We ran r2SCAN+rVV10 on amorphous 60.4SnO₂-21.3ZnO-10.1In₂O₃-8.3Ga₂O₃ (mol%) (remark: a learned potential made the glass; this method failed its lab check; its conductivities tend to be low) and found that its k_AF (T = 100 K) is 0.443 W m-1 K-1, its k_AF (T = 150 K) is 0.590 W m-1 K-1, its k_AF (T = 200 K) is 0.692 W m-1 K-1, its k_AF (T = 250 K) is 0.763 W m-1 K-1, its k_AF (T = 400 K) is 0.875 W m-1 K-1 and its k_AF (T = 500 K) is 0.909 W m-1 K-1.

We ran r2SCAN+rVV10 on a-Ga₅Ge₂₅Se₇₀ (remark: a learned potential made the glass; this method failed its lab check; its conductivities tend to be low) and found that its k_AF (T = 600 K) is 0.153 W m-1 K-1.

When amorphous 69.2HfO₂-20.9TiO₂-9.9Al₂O₃ (mol%) is calculated with r2SCAN+rVV10 (remark: a learned potential made the glass; this method failed its lab check; its conductivities tend to be low), the k_AF (T = 100 K) is 0.390 W m-1 K-1, the k_AF (T = 150 K) is 0.562 W m-1 K-1, the k_AF (T = 200 K) is 0.698 W m-1 K-1, the k_AF (T = 250 K) is 0.801 W m-1 K-1, the k_AF (T = 400 K) is 0.972 W m-1 K-1 and the k_AF (T = 500 K) is 1.03 W m-1 K-1.

We ran r2SCAN+rVV10 on a-Si₆₂H₂₄N₇O₇ (2.322 g/cc) (remark: a learned potential made the glass; this method failed its lab check; its conductivities tend to be low) and found that its k_AF (T = 100 K) is 0.367 W m-1 K-1, its k_AF (T = 150 K) is 0.481 W m-1 K-1, its k_AF (T = 200 K) is 0.551 W m-1 K-1, its k_AF (T = 250 K) is 0.596 W m-1 K-1, its k_AF (T = 400 K) is 0.659 W m-1 K-1 and its k_AF (T = 500 K) is 0.678 W m-1 K-1.

When amorphous 81.8Y₂O₃-18.2HfO₂ (mol%) is calculated with r2SCAN+rVV10 (remark: a learned potential made the glass; this method failed its lab check; its conductivities tend to be low), the k_AF (T = 100 K) is 0.496 W m-1 K-1, the k_AF (T = 150 K) is 0.672 W m-1 K-1, the k_AF (T = 200 K) is 0.786 W m-1 K-1, the k_AF (T = 250 K) is 0.860 W m-1 K-1, the k_AF (T = 400 K) is 0.967 W m-1 K-1 and the k_AF (T = 500 K) is 0.997 W m-1 K-1.

When amorphous 83HfO₂·17ZrO₂ is calculated with r2SCAN+rVV10 (remark: a learned potential made the glass; this method failed its lab check; its conductivities tend to be low), the k_AF (T = 600 K) is 1.02 W m-1 K-1.

When amorphous 52.8Al₂O₃-32.4B₂O₃-14.8SiO₂ (mol%) is calculated with r2SCAN+rVV10 (remark: a learned potential made the glass; this method failed its lab check; its conductivities tend to be low), the k_AF (T = 100 K) is 0.440 W m-1 K-1, the k_AF (T = 150 K) is 0.656 W m-1 K-1, the k_AF (T = 200 K) is 0.819 W m-1 K-1, the k_AF (T = 250 K) is 0.940 W m-1 K-1, the k_AF (T = 400 K) is 1.15 W m-1 K-1 and the k_AF (T = 500 K) is 1.22 W m-1 K-1.

We ran r2SCAN+rVV10 on a-Sb₂₄Te₃₉Se₃₇ (remark: a learned potential made the glass; this method failed its lab check; its conductivities tend to be low) and found that its k_AF (T = 100 K) is 0.143 W m-1 K-1, its k_AF (T = 150 K) is 0.150 W m-1 K-1, its k_AF (T = 200 K) is 0.153 W m-1 K-1, its k_AF (T = 250 K) is 0.154 W m-1 K-1, its k_AF (T = 400 K) is 0.155 W m-1 K-1 and its k_AF (T = 500 K) is 0.156 W m-1 K-1.

We ran r2SCAN+rVV10 on amorphous 81.7SnO₂-14.2In₂O₃-4.1Al₂O₃ (mol%) (remark: a learned potential made the glass; this method failed its lab check; its conductivities tend to be low) and found that its k_AF (T = 600 K) is 0.919 W m-1 K-1.

We ran r2SCAN+rVV10 on amorphous 89.5HfO₂-10.5Al₂O₃ (mol%) (remark: a learned potential made the glass; this method failed its lab check; its conductivities tend to be low) and found that its k_AF (T = 600 K) is 1.04 W m-1 K-1.

We ran r2SCAN+rVV10 on a-Hf0.64Si0.2Zr0.16O1.66N0.23 (remark: a learned potential made the glass; this method failed its lab check; its conductivities tend to be low) and found that its k_AF (T = 600 K) is 0.900 W m-1 K-1.

We ran r2SCAN+rVV10 on amorphous 68Nb₂O₅-32La₂O₃ (mol%) (remark: a learned potential made the glass; this method failed its lab check; its conductivities tend to be low) and found that its k_AF (T = 600 K) is 0.798 W m-1 K-1.

We ran r2SCAN+rVV10 on amorphous Ge25Sb15Se60 (remark: a learned potential made the glass; this method failed its lab check; its conductivities tend to be low) and found that its k_AF (T = 100 K) is 0.142 W m-1 K-1, its k_AF (T = 150 K) is 0.151 W m-1 K-1, its k_AF (T = 200 K) is 0.155 W m-1 K-1, its k_AF (T = 250 K) is 0.157 W m-1 K-1, its k_AF (T = 400 K) is 0.160 W m-1 K-1 and its k_AF (T = 500 K) is 0.160 W m-1 K-1.

We ran r2SCAN+rVV10 on amorphous 80Al₂O₃-20La₂O₃ (mol%) (remark: a learned potential made the glass; this method failed its lab check; its conductivities tend to be low) and found that its k_AF (T = 100 K) is 0.427 W m-1 K-1, its k_AF (T = 150 K) is 0.649 W m-1 K-1, its k_AF (T = 200 K) is 0.818 W m-1 K-1, its k_AF (T = 250 K) is 0.941 W m-1 K-1, its k_AF (T = 400 K) is 1.15 W m-1 K-1 and its k_AF (T = 500 K) is 1.22 W m-1 K-1.

We ran r2SCAN+rVV10 on a-Ge₃₁Sb₃₀Se₃₄S₅ (remark: a learned potential made the glass; this method failed its lab check; its conductivities tend to be low) and found that its k_AF (T = 100 K) is 0.147 W m-1 K-1, its k_AF (T = 150 K) is 0.155 W m-1 K-1, its k_AF (T = 200 K) is 0.159 W m-1 K-1, its k_AF (T = 250 K) is 0.160 W m-1 K-1, its k_AF (T = 400 K) is 0.162 W m-1 K-1 and its k_AF (T = 500 K) is 0.162 W m-1 K-1.

We ran r2SCAN+rVV10 on amorphous Si32Te63Se5 (remark: a learned potential made the glass; this method failed its lab check; its conductivities tend to be low) and found that its k_AF (T = 600 K) is 0.123 W m-1 K-1.